Calculated properties

| Crystal | Symmetry | Theory | Result |
|---|---|---|---|
| Sc<sub>4</sub>Te<sub>2</sub>Se<sub>3</sub> | C2/m | DFT-r2SCAN | volume of the conventional unit cell 435.2 Å³; number of atoms in the cell 18 |
| Bi<sub>2</sub>Ca<sub>4</sub>O | I4/mmm | DFT-r2SCAN | volume of the conventional unit cell (Z = 2) 370.2 Å³ |
| NpCu<sub>2</sub>I<sub>6</sub> | C2/m | r2SCAN+rVV10 | volume of the conventional unit cell (Z = 2) 674.1 Å³; volume per atom 37.45 Å³ |
| VBO<sub>4</sub> | P3<sub>1</sub>21 | r2SCAN+U | volume of the conventional unit cell (18 atoms) 213.1 Å³; volume per atom 11.84 Å³ |
| ZnV<sub>4</sub>C<sub>2</sub>P | P-6m2 | PET-OMAD-S (machine-learned potential) | volume of the conventional unit cell (8 atoms) 89.47 Å³ |
| Al<sub>4</sub>AgNi<sub>2</sub>Co | P4/mmm | DFT-r2SCAN | volume of the conventional unit cell (Z = 1) 101.4 Å³; volume per atom 12.68 Å³ |
| InNiLi<sub>2</sub> | F-43m | DFT-PBE | volume of the conventional unit cell 240.0 Å³; number of atoms in the cell 16 |
| tetradymite-type Sb<sub>2</sub>SeTe<sub>2</sub> | R-3m | PET-MAD-S 1.6+D3(BJ) (machine-learned potential) | volume of the conventional unit cell (hexagonal axes) 466.0 Å³; number of formula units Z 3 |
| CaSn2Te3 | Immm | r2SCANh | volume of the conventional unit cell (12 atoms) 391.0 Å³; volume per atom 32.58 Å³ |
| VTa<sub>6</sub>C<sub>7</sub> | Immm | DFT-PBEsol | volume of the conventional unit cell (28 atoms) 299.0 Å³; volume per atom 10.68 Å³ |
| TiIn<sub>2</sub>RbCl<sub>6</sub> | R3 | DFT-PBEsol | volume of the conventional unit cell (hexagonal axes, 30 atoms) 912.4 Å³ |
| Cs2NiAs2 | Cmcm | DFT-r2SCAN | volume of the conventional unit cell (Z = 4) 647.8 Å³; volume per atom 32.39 Å³ |